| Formula | Space group | Theory | Result |
|---|---|---|---|
| TiNi12Si3 | Im-3m | r²SCAN | unit cell volume 340.5 Å³; number of formula units Z 2 |
| brownmillerite Ca2Fe2O5 | - | HSE06+D3 | volume of the unit cell (36 atoms) 436.0 Å³; volume per atom 12.11 Å³ |
| V2Si2O8(OH)2·H2O | P-1, no. 2 | r²SCAN+U+rVV10 | cell volume V (38 atoms) 437.8 Å³ |
| Li3Zn | P-4m2 | r²SCAN | unit cell volume 203.5 Å³; number of formula units Z 3 |
| Cu3MoO3 | P2_1/m, no. 11 | r²SCAN | conventional cell volume (Z = 10) 871.5 Å³ |
| Cr22O72PRe | Pm, no. 6 | r²SCAN+rVV10 | unit cell volume (Z = 1) 1310 Å³; volume per atom 13.65 Å³ |
| Al2C5Mo2W | R3m, no. 160 | PET-OMAD-S (machine-learned potential) | cell volume V (hexagonal axes) 299.6 Å³; number of atoms in the cell 30; volume per atom 9.985 Å³ |
| AlZn | P-6m2, no. 187 | PET-OMAD-S (machine-learned potential) | conventional cell volume (2 atoms) 31.27 Å³ |